Simulation summary

Q: What does r2SCAN+U shifted to the HSE06 gap give for triclinic calcium lanthanum chromium oxide (CaLa$_2$CrO$_6$) (#2)?
A: The refractive index at 589 nm in a direction 37° from the b axis is 2.10, the refractive index at 589 nm for light polarized at 6° to a is 2.23 and the refractive index at 589 nm at 43° to the c axis is 2.27.

Task: estimate the r2SCAN meta-GGA result for tetragonal intermetallic Mg$_2$HfZr$_9$ (#123).
Answer: formation energy from the elements 0.04 eV per atom

In experiments on SrTiO3 (Pm-3m), the bulk modulus is 174.2 GPa (cubic perovskite, calculated from measured elastic constants).
Q: What does vdW-DF-cx give for cubic SrTiO3 (Pm-3m)?
A: The bulk elastic modulus is 184 GPa.

Task: estimate the r2SCAN with HSE06 band edges result for substitutional N on the S site (N$_{\mathrm{S}}$) in monoclinic Cu$_2$CdSiSe$_2$S$_2$ (#5) (remark: further charges may be stable).
Answer: zero-phonon line (ZPL) for electron capture at q = 0 1.29 eV, E$_{rel}$ (e⁻ capture at q = 0) 0.16 eV, mean phonon energy E$_{ph}$ for capture of an electron by the 0 charge state 41 meV, configuration-coordinate crossing-point barrier for electron capture by the 0 charge state 1.96 eV, peak photon energy emitted if electron capture by the 0 charge state is radiative 1.13 eV and emission FWHM at 300 K for electron capture in charge state 0 0.24 eV